First-principles data

Formula  Space group  Functional  Total spin moment per formula unit [μB]
AuInHfO5  C2/m  r²SCAN  0.00